{"formula": "Pt4YGe12", "sg": "Im-3", "xc": "r2SCAN", "unit cell volume [Å³]": 642.9, "number of atoms in the cell": 34, "volume per atom [Å³]": 18.91}